DFT results

Within HSE06, Cl2I4K2Pu in C2/m, monoclinic is found to have a theoretical smallest direct gap of 1.47 eV.
MnPt6Ta in P4/mmm, tetragonal was studied in r2SCAN (remark: metallic, and in good metals electrons carry most of the heat), where its Pugh's ratio B/G equals 2.44, its longitudinal acoustic velocity equals 4.50 km/s, its speed of sound (transverse waves) equals 2.32 km/s, its mean sound speed equals 2.60 km/s, its T_Debye equals 311 K and its minimum lattice contribution to the thermal conductivity equals 0.82 W/m-K.
YBi3S6 in P21/m was studied in r2SCAN+rVV10, where its K0 equals 48 GPa.
Holes in Cs2Ni3Se4 in Fmmm was studied in r2SCAN with spin–orbit coupling (remark: The undoped crystal's own electrons and holes change the coefficient by 10 μV/K or more up to 10¹⁸ per cm³ at 600 K and up to 10¹⁹ at 900 K, and the second set's often at heavier doping and lower temperature too. Those values, of which some even have their sign reversed, hang on the gap, and on giving electrons and holes the same relaxation time. r2SCAN usually makes a gap too narrow. HSE06 gives these bands a gap of 1.93 eV), where its thermoelectric power at 300 K and a carrier density of 1e+18 cm⁻³ equals 654 μV/K, its thermoelectric power at 300 K and a carrier density of 1e+19 cm⁻³ equals 455 μV/K, its thermoelectric power at 300 K and a carrier density of 1e+20 cm⁻³ equals 258 μV/K and its thermoelectric power at 300 K and a carrier density of 1e+21 cm⁻³ equals 71 μV/K.
Within r2SCAN, Al3BC3 in P63cm, hexagonal is found to have a spontaneous polarization Ps of 3.9 μC/cm2, a ferroelectric switching barrier (upper bound) of 0.8 meV/atom, an upper limit on the depth of the polar energy well of 0.8 meV/atom, an upper bound on the ideal switching field of 4.4 MV/cm and a total-energy difference E(nonpolar reference) − E(polar) of 0.8 meV/atom.
ordered Ge0.5Si0.5O2 in Cmcm, orthorhombic was studied in HSE06, where its theoretical energy gap equals 4.49 eV.
Within r2SCAN, SbTi5 in Cmmm, orthorhombic is found to have a d ln M/d ln V of 4.11 and a bulk modulus B of 110 GPa.
Within PBEsol+DMFT, Al3CoNi2Ru2 in R3m, rhombohedral is found to have a largest long-lived d-shell local moment in the paramagnetic state of 1.673 μ_B and a largest equal-time local magnetic moment of any d shell of 1.921 μ_B.